DFT results

| Crystal | Space group | Theory | ε∞ | Lowest optical phonon frequency at Γ [cm⁻¹] | Highest zone-centre vibrational frequency including the LO shift [cm⁻¹] |
|---|---|---|---|---|---|
| cubic NaTl2BiF6 | Fm-3m, cubic | DFT (r2SCAN) | 2.95 | -82 | 480 |
| orthorhombic AlTaO4 | Pbcn, orthorhombic | hybrid DFT (HSE06) | 4.24 | 90 | 879 |